Na2CaMnCl6 (R3) was studied in r2SCAN+U+rVV10, where its Nv at room temperature equals 5e+20 cm^-3, its ΔE to next VB (same spin) equals 0.00 eV and its energy distance to the opposite-spin VBM equals 0.79 eV.

Within HSE06 + SOC, n-type carriers in F10SrZr2 (C2/c, No. 15) is found to have a Seebeck coefficient (1e+18 cm⁻³ doping, 300 K) of -673 μV/K, a Seebeck coefficient (1e+19 cm⁻³ doping, 300 K) of -475 μV/K, a Seebeck coefficient (1e+20 cm⁻³ doping, 300 K) of -276 μV/K and a Seebeck coefficient (1e+21 cm⁻³ doping, 300 K) of -87 μV/K.

AlN3Zr4 (P6_3/mmc, No. 194) was studied in PBEsol, where its G equals 123 GPa and its E equals 303 GPa.

Within r2SCAN, Fe3S2Se4 (Pm, No. 6) is found to have an atomic volume of 15.5 A^3/atom.

FeNiAu (Imm2) was studied in r2SCAN, where its unscreened intraband plasma energy equals 6.35 eV, its lowest principal unscreened plasma frequency equals 6.09 eV, its plasmonic FOM (−Re ε/Im ε) at 633 nm equals 0.38, its solar absorptance αs (opaque) equals 34 %, its visible light transmittance of a 10 nm film equals 20 % and its width of the photon-energy range with hyperbolic dispersion equals 0.00 eV.

MoO6TeZn (P2_12_12, No. 18) was studied in r2SCAN+rVV10 shifted to the HSE06 gap, where its photon energy at which the direct absorption coefficient reaches 1 μm⁻¹ equals 4.26 eV, its computed onset–gap separation (E_onset − E_gap) equals 0.12 eV, its photon energy at which the direct absorption coefficient reaches 10 μm⁻¹ equals 4.38 eV, its direct-transition absorption coefficient α(589 nm) equals 0.00 per μm and its photovoltaic efficiency limit of a 0.5 μm film from direct optical transitions equals 0.0 %.

PSSe3Y (P-1, No. 2) was studied in r2SCAN+rVV10, where its E_hull equals 11 meV/atom, its E_coh equals 4.22 eV atom⁻¹ and its mass density equals 4.13 g/cm³.

Within r2SCAN, AsGe2Ni8 (Immm, No. 71) is found to have a Bader volume averaged over Ni sites of 11.0 Å3, a Bader volume averaged over Ge sites of 12.7 Å3 and a Bader volume averaged over As sites of 14.2 Å3.